First-principles data

tetragonal GaIr4Sr2Ge3 (P-4m2, tetragonal) by r²SCAN => imaginary part of the interband dielectric function at 3 eV 10, imaginary part of the interband dielectric function at 5 eV 5.5